DFT results

CrVO4-type indium phosphate (No. 63)
functional: r2SCAN+rVV10
total spin moment per formula unit: 0.00 μB

yttrium iridium carbide Y$_{3}$IrC (No. 63)
functional: r2SCAN
remark: the magnetic order is undecided
total spin moment per formula unit: 0.28 μB

HfVS$_{3}$Te (No. 156)
functional: r2SCAN+SOC
remark: another spin order may be lower
total spin moment per formula unit: 1.29 μB

SrCaAg2P2 (P63/mmc)
functional: HSE06
total spin moment per formula unit: 0.00 μB

tin selenide SnSe$_{3}$ (No. 11)
functional: optB86b-vdW
total spin moment per formula unit: 0.00 μB

Li$_{2}$BaMg(PO$_{4}$)$_{2}$ (No. 147)
functional: HSE06
total spin moment per formula unit: 0.00 μB

CaCoOSe (No. 63)
functional: PBEsol
remark: another spin order may be lower
total spin moment per formula unit: 1.63 μB

CoCd$_{2}$TeO$_{6}$ (No. 225)
functional: PBE
remark: another spin order may be lower
total spin moment per formula unit: 3.19 μB

layered perovskite potassium tetrafluoromanganate(II)
functional: PBE
total spin moment per formula unit: 0.00 μB

iron zirconium iodide FeZrI$_{6}$ (No. 162)
functional: r2SCAN+U+rVV10
total spin moment per formula unit: 0.00 μB

LaCrF6 (Fm-3m)
functional: r2SCAN+SOC
remark: other calculations of this phase find no net moment
total spin moment per formula unit: 3.00 μB

sodium antimonide NaSb (No. 14)
functional: r2SCAN
total spin moment per formula unit: 0.00 μB

bismuth indium niobium telluride BiInNbTe$_{5}$ (No. 1)
functional: r2SCAN+rVV10
remark: the magnetic order is undecided
total spin moment per formula unit: 0.3 μB

hafnium gallium carbide Hf$_{3}$Ga$_{3}$C$_{5}$ (No. 194)
functional: r2SCAN
total spin moment per formula unit: 0.00 μB

indium arsenide (InAs) (No. 58)
functional: r2SCAN+rVV10
total spin moment per formula unit: 0.00 μB

LaY14Mg (Amm2)
functional: r2SCAN
total spin moment per formula unit: 0.00 μB